With r2SCAN meta-GGA, we obtain for La3Mg2Au2Si4 (space group Immm) a plasma frequency of 2.46 eV, a rms Fermi velocity of 3.70 ×10⁵ m/s, a resistivity times mean free path of 34.1 ×10⁻¹⁶ Ω m², a lowest plasma frequency of 1.99 eV, a highest plasma frequency of 2.74 eV and a resistivity times mean free path along best axis of 26.0 ×10⁻¹⁶ Ω m².
Calculations on F-43m AlSb(110) on F-43m CuI(110) with HSE06 hybrid DFT (remark: not checked against measurements) yield a valence offset (film less substrate) of 0.73 eV and a conduction offset (film less substrate) of -0.26 eV.
With r2SCAN meta-GGA, we obtain for Ba2DyCu4O8 (space group Cmmm) (remark: metallic, and in good metals electrons carry most of the heat) a bulk over shear modulus of 2.34, a longitudinal sound speed of 5.26 km/s, a transverse sound speed of 2.74 km/s, a mean sound speed of 3.07 km/s, a Debye temperature of 385 K and a minimum lattice thermal conductivity of 1.1 W/(m K). In experiments on Ba2DyCu4O8 (Cmmm), the Debye temperature is 445 K (Dy124, calorimetric, effective value at 100 K, specific heat).
With r2SCAN meta-GGA, we obtain for PbMgSSe (space group P-4m2) a lowest optical phonon at the zone centre (negative if imaginary) of -49.14 cm⁻¹.
With r2SCAN with HSE06 band edges, we obtain for S_P in Zn7P10 (space group Fdd2, #43) (16b position, fractional coordinates 0.08, 0.25, 0.21) (remark: further charges may be stable) a transition level above valence band (+1/0) of 2.10 eV and a transition level below conduction band (+1/0) of 0.02 eV.
With r2SCAN+rVV10, we obtain for a-Ge50S30Si20 (remark: a learned potential made the glass; this method failed its lab check; its conductivities tend to be low) a Allen-Feldman thermal conductivity at 300 K of 0.310 W/(m K) and a thermal diffusivity at 300 K of 0.193 mm²/s.
With r2SCAN meta-GGA, we obtain for ThTcSi (space group P4/nmm, #129) a volume of 21 Å³/atom.
With HSE06 with spin–orbit coupling, we obtain for free carriers (electrons) in CaAu2O4 (space group I41/a, #88) a Seebeck coefficient at 900 K (doping 1e+18 per cm³) of -738 μV/K, a Seebeck coefficient at 900 K (doping 1e+19 per cm³) of -539 μV/K, a Seebeck coefficient at 900 K (doping 1e+20 per cm³) of -342 μV/K and a Seebeck coefficient at 900 K (doping 1e+21 per cm³) of -150 μV/K.
With r2SCAN meta-GGA, we obtain for a randomly substituted solid solution of In0.938V0.062N (space group P63mc, #186) an energy of formation of -0.1 eV/atom.
Calculations on ThPaN3 (space group Pnma, #62) with r2SCAN meta-GGA yield an energy above hull of 0.0 meV/atom, a cohesive energy of 7.23 eV/atom, a density of 10.63 g/cm³ and a formation energy with spin-orbit coupling of -1.915 eV/atom.
Calculations on C6H11Cl3O2 (space group P21) with r2SCAN+rVV10 yield an electrons per atom (filled shells, Cl 3p) of 5.1 and a band centre from the valence band top (filled shells, Cl 3p) of -1.47 eV.
Calculations on MnP2O6 (space group C2/c, #15) with r2SCAN+U yield a rms displacement at 298 K (O, a) of 0.119 Å, a rms displacement at 298 K (O, b) of 0.127 Å and a rms displacement at 298 K (O, c) of 0.126 Å.
With r2SCAN+U+rVV10, we obtain for RbSn2VBr8 (space group P-1, #2) a calculated least direct gap of 1.08 eV and a calculated band gap with spin-orbit coupling of 0.95 eV.
With r2SCAN meta-GGA, we obtain for AlHf6N3 (space group P21/m, #11) a bulk modulus of 167 GPa.
Calculations on Cs2InBiI6 (space group Fm-3m) with GGA-PBEsol (remark: doubtful: the gap is so narrow that the bands may be crossed or inverted) yield a calculated band gap of 0.1 eV.
Calculations on electrons in Ba3B2N4 (space group P212121) with HSE06 with spin–orbit coupling yield a highest power factor over relaxation time (300 K) of 6.9 ×10¹⁰ W/(m K² s), a highest power factor over relaxation time (600 K) of 14 ×10¹⁰ W/(m K² s) and a highest power factor over relaxation time (900 K) of 19 ×10¹⁰ W/(m K² s).
With HSE06 hybrid DFT, we obtain for LiBiS2 (space group Pnma) a calculated least direct gap of 2.40 eV and a calculated band gap with spin-orbit coupling of 1.86 eV.
With HSE06 hybrid DFT, we obtain for Ac2NSBr (space group C2/m, #12) a calculated least direct gap of 2.81 eV, a calculated band gap with spin-orbit coupling of 2.07 eV and a calculated least direct gap with spin-orbit coupling of 2.79 eV.
Calculations on GeSi2C3 (space group P3m1) with DFT-LDA yield a density of states within about 0.2 eV of the Fermi level of 0.254 states/eV per atom.
Calculations on CaLaCrSnO6 (space group Pc, #7) with r2SCAN+U and HSE06 yield an electronic permittivity of 4.26, an ionic permittivity of 13.4, a refractive index of 2.06, a birefringence of 0.013, a reflectance below the gap of 0.121 and an electronic polarisability of 15.2 Å³ per formula unit.
With r2SCAN meta-GGA, we obtain for a (0001) slab of Sc3S2 (space group R-3m, #166) (outermost layer Sc, subsurface S, Sc and S) an outer atoms move out from slab middle (Sc) of -0.08 Å.
With r2SCAN with HSE06 band edges, we obtain for the RhBi/germanium(111) contact (remark: this method failed its lab check) an electron barrier of 0.53 eV and a hole barrier of 0.12 eV.
Calculations on K3In(IO3)6 (space group P-1, #2) with r2SCAN shifted to the HSE06 gap yield a refractive index at long wavelengths of 1.91, an electronic permittivity of 3.65, a refractive index at 589 nm of 1.96, a birefringence at long wavelengths of 0.151, a birefringence at 589 nm of 0.170 and a Abbe number of 26.
Calculations on S_i in ordered SrSe0.75S0.25 (space group P4/mmm, #123) with r2SCAN+rVV10 with HSE06 band edges yield an emission width at 300 K (hole capture at charge -2) of 0.54 eV.
With AM05, we obtain for Cs2RuCl6 (space group Fm-3m, #225) a largest spin moment on one atom of 1.351 μB.
With HSE06 hybrid DFT, we obtain for F_Te in Ag2HgSnTe2S2 (space group C2, #5) a transition level above valence band (+1/0) of 0.65 eV and a transition level below conduction band (+1/0) of 0.00 eV.
Calculations on C4H8CaO10P2 (space group P2/c, #13) with r2SCAN+rVV10 (remark: has imaginary modes; without LO-TO splitting) yield a top optical phonon of 3134 cm-1.
Calculations on the S_O-N_O complex in monoclinic HfO2 with HSE06 hybrid DFT (remark: a level of N_O–S_O may be missing) yield a transition level above valence band (+1/-1) of 2.92 eV and a transition level below conduction band (+1/-1) of 2.77 eV.
Calculations on CaAgSb (space group P-6m2, #187) with HSE06 hybrid DFT yield a density of states within about 0.2 eV of the Fermi level of 0.082 states/eV per atom.
With HSE06 hybrid DFT, we obtain for Mg3MnH7 (space group P63/mmc, #194) an electronic permittivity of 4.32, a refractive index of 2.08, a birefringence of 0.052, a reflectance below the gap of 0.123 and an electronic polarisability of 12.0 Å³ per formula unit.
With r2SCAN meta-GGA, we obtain for HfRu4Zn2Ge (space group P4/mmm, #123) a log moment slope with log volume of 3.98 and a hydrostatic bulk modulus of 211 GPa.
Calculations on Fe3As (space group P63/mmc, #194) (120° spin configuration) with GGA-PBEsol (remark: doubtful) yield an energy relative to the parallel start of 136.5 meV per Fe atom.